DFT-HSE06 predicts that La2Zn2Al4SiGe [Amm2, No. 38] has a cell volume V of 395.1 Å³ and a number of formula units Z of 2.
SevenNet-l3i5 (machine-learned potential) gives CaSrSn2Se6 [Imm2, No. 44] a cell volume V of 566.6 Å³ and a number of formula units Z of 2.
DFT-PBE gives CuAlTe2 [R-3m, No. 166] a cell volume V (hexagonal axes, Z = 3) of 272.6 Å³ and a volume per atom of 22.71 Å³.
DFT-PBE predicts that IrNi2 [I4/mcm, No. 140] has a cell volume V of 162.3 Å³ and a number of formula units Z of 4.
r2SCAN+rVV10 predicts that Sr4PbSn [P2_1/m, No. 11] has a cell volume V of 455.4 Å³ and a number of formula units Z of 2.
r2SCAN+rVV10 predicts that NaCl-type GdN has a cell volume V (Z = 4) of 121.9 Å³.
PET-OMat-S (machine-learned potential) predicts that L10 FePd has a cell volume V of 27.57 Å³ and a number of formula units Z of 1.
DFT-PBEsol gives Li2AsCl [P-6m2] a cell volume V (Z = 2) of 145.9 Å³ and a volume per atom of 18.24 Å³.
DFT-r2SCAN predicts that Sc4CS3 [Cmmm, No. 65] has a cell volume V of 264.3 Å³ and a number of atoms in the cell of 16.
DFT-r2SCAN gives Sr2Cu2O5 [Pmmm] a cell volume V (Z = 1) of 111.2 Å³.
vdW-DF3-opt2 gives ZnTi4In5 [P4/mmm, No. 123] a cell volume V of 190.1 Å³, a number of atoms in the cell of 10 and a volume per atom of 19.01 Å³.
DFT-r2SCAN predicts that half-Heusler LaPtBi [F-43m, No. 216] has a cell volume V of 333.9 Å³, a number of atoms in the cell of 12 and a volume per atom of 27.83 Å³.
DFT-r2SCAN predicts that LiInS2 [Fd-3m] has a cell volume V (Z = 16) of 1202 Å³.
HSEsol predicts that Ir2Si3 [P-3m1, No. 164] has a cell volume V of 70.67 Å³ and a number of atoms in the cell of 5.
DFT (LDA) predicts that Y2Se3 [C2/m] has a cell volume V (Z = 4) of 535.9 Å³.
DFT-r2SCAN gives SrCdCr2O8 [I-4m2, No. 119] a cell volume V of 340.7 Å³ and a number of atoms in the cell of 24.
r2SCAN+rVV10 gives Na2Cd3Cl8 [R-3m] a cell volume V (hexagonal axes, Z = 3) of 985.9 Å³.
PET-OMAD-S (machine-learned potential) gives CdZnHg2Se3Te [Cm, No. 8] a cell volume V of 453.6 Å³, a number of formula units Z of 2 and a volume per atom of 28.35 Å³.
DFT-r2SCAN predicts that Mg3Ni4ScTi8O24 [R-3] has a cell volume V (hexagonal axes) of 2455 Å³ and a number of atoms in the cell of 240.
PET-OMat-S (machine-learned potential) gives MgZn3O4 [R-3m] a cell volume V (hexagonal axes) of 241.8 Å³ and a number of formula units Z of 3.
DFT-PBEsol predicts that Th2PAsO [P2/m, No. 10] has a cell volume V of 225.7 Å³ and a number of formula units Z of 2.
rSCAN gives Ba2Si [Fm-3m] a cell volume V of 517.4 Å³ and a number of atoms in the cell of 12.
rev-vdW-DF2 predicts that BiS2 [C2/m, No. 12] has a cell volume V of 573.8 Å³ and a number of atoms in the cell of 24.
DFT-r2SCAN predicts that ZnCN2 [I-42d, No. 122] has a cell volume V of 418.6 Å³ and a number of atoms in the cell of 32.